First-principles data

## SrPdPtSn2 intermetallic (I-4m2)
r²SCAN results
unit cell volume (10 atoms): 239.0 Å³
volume per atom: 23.90 Å³

## LiNaO4Rb2Zn2 (Cm)
MACE-MPA-0 (machine-learned potential) results
unit cell volume: 321.4 Å³
number of formula units Z: 2
volume per atom: 16.07 Å³

## indium aluminum gallium nitride In3AlGa2N6 (P31m)
GFN1-xTB (tight binding) results
unit cell volume (Z = 1): 179.0 Å³

## lanthanum thorium tin carbide La4Th2Sn2C (I4/mmm)
r2SCAN+rVV10 results
unit cell volume: 511.2 Å³
number of formula units Z: 2